{"formula": "triclinic Ba3Sb2O6", "sg": "P-1, No. 2", "case": "holes", "xc": "HSE06+SOC", "remark": "The holes are so heavy that they may hop rather than move in bands, which the calculation assumes", "Seebeck coefficient at 600 K (doping 1e+18 per cm³) [μV/K]": 686, "Seebeck coefficient at 600 K (doping 1e+19 per cm³) [μV/K]": 488, "Seebeck coefficient at 600 K (doping 1e+20 per cm³) [μV/K]": 288, "Seebeck coefficient at 600 K (doping 1e+21 per cm³) [μV/K]": 71}
{"formula": "rhombohedral potassium hexafluoroaurate", "sg": "R-3m, No. 166", "case": "electrons", "xc": "HSE06+SOC", "Seebeck coefficient at 600 K (doping 1e+18 per cm³) [μV/K]": -856, "Seebeck coefficient at 600 K (doping 1e+19 per cm³) [μV/K]": -657, "Seebeck coefficient at 600 K (doping 1e+20 per cm³) [μV/K]": -459, "Seebeck coefficient at 600 K (doping 1e+21 per cm³) [μV/K]": -259}
{"formula": "wurtzite AlSb", "sg": "P63mc", "case": "electrons", "xc": "HSE06+SOC", "Seebeck coefficient at 600 K (doping 1e+18 per cm³) [μV/K]": -683, "Seebeck coefficient at 600 K (doping 1e+19 per cm³) [μV/K]": -485, "Seebeck coefficient at 600 K (doping 1e+20 per cm³) [μV/K]": -289, "Seebeck coefficient at 600 K (doping 1e+21 per cm³) [μV/K]": -109}
{"formula": "BaAg2SnSeS3", "sg": "P1", "case": "holes", "xc": "r2SCAN+SOC", "remark": "The undoped crystal's own electrons and holes change the coefficient by 10 μV/K or more up to 10¹⁸ per cm³ at 900 K, and the second set's often at heavier doping and lower temperature too. Those values hang on the gap, and on giving electrons and holes the same relaxation time. r2SCAN usually makes a gap too narrow. HSE06 gives these bands a gap of 1.21 eV", "Seebeck coefficient at 600 K (doping 1e+18 per cm³) [μV/K]": 487, "Seebeck coefficient at 600 K (doping 1e+19 per cm³) [μV/K]": 293, "Seebeck coefficient at 600 K (doping 1e+20 per cm³) [μV/K]": 122}